According to r2SCAN, TiAl2 (space group I41/amd) (+1% biaxial strain in the (001) plane) has an electronic DOS in a window of about ±0.4 eV centered on the Fermi energy of 0.418 states/eV per atom, a strain energy per atom of 2.386 meV per atom and a mean biaxial stress (tension positive) of 2.418 GPa.
According to MS-B86bl, Y2HfN3 (space group P-3m1) has an electronic DOS in a window of about ±0.4 eV centered on the Fermi energy of 0.182 states/eV per atom.
According to BLYP, a neutral N interstitial in Mg3Y3RhAgCu (space group P3) (27-atom cell) has an electronic DOS in a window of about ±0.4 eV centered on the Fermi energy of 0.693 states/eV per atom.
According to r2SCAN, the point defect Ga(Sn) (4-fold site) in Au₂AgSn₄ (space group R3̄m) (25% Ga-doped) has an electronic DOS in a window of about ±0.4 eV centered on the Fermi energy of 0.341 states/eV per atom.
At the r2SCAN level, In substituting for Al (next to 1 N) in Al8C3N4 (space group R-3m) (1 in 24) shows an electronic DOS in a window of about ±0.4 eV centered on the Fermi energy of 0.089 states/eV per atom.
At the r2SCAN level, the neutral point defect v(Pt) (next to 10 Pt and 2 Sb) in Pt₇Sb (space group Fm3̄m) (32-atom simulation cell) shows an electronic DOS in a window of about ±0.4 eV centered on the Fermi energy of 0.906 states/eV per atom.
At the LDA level, Mn₃Al₂B₂ (space group Cmmm) (magnetic moments reversed on every other (001) plane) shows an electronic DOS in a window of about ±0.4 eV centered on the Fermi energy of 0.737 states/eV per atom and a maximum atom-resolved spin moment of 1.206 μ_B.
At the PBEsol level, the point defect S(P) (next to 3 Hf and 3 Zr) in HfZr₃Sb₂P₂ (space group P3m1) (1 in every 8 substituted) shows an electronic DOS in a window of about ±0.4 eV centered on the Fermi energy of 0.273 states/eV per atom.
According to r2SCAN+rVV10, the point defect Mn(Rh) in ScRh₂NiB (space group P4/mmm) (1 in every 12 substituted) has an electronic DOS in a window of about ±0.4 eV centered on the Fermi energy of 0.219 states/eV per atom, an electron spin polarization in an energy window around EF of -34.00 %, a total spin magnetic moment of the cell of 2.194 μ_B and a maximum atom-resolved spin moment of 2.546 μ_B.
According to TM, W₂Co₃Pt₄ (space group C2/m) has an electronic DOS in a window of about ±0.4 eV centered on the Fermi energy of 0.726 states/eV per atom, an electron spin polarization in an energy window around EF of -40.12 % and a maximum atom-resolved spin moment of 1.527 μ_B.
According to r2SCAN+SOC, the point defect Ge(In) (site 6 of 7) in Ti₅In₁₁ (space group P4mm) (1 in every 22 substituted) has an electronic DOS in a window of about ±0.4 eV centered on the Fermi energy of 0.501 states/eV per atom.
According to HSE06, the neutral point defect Hᵢ in In₈N₅P₃ (space group Pm) (32-atom simulation cell) has an electronic DOS in a window of about ±0.4 eV centered on the Fermi energy of 0.060 states/eV per atom.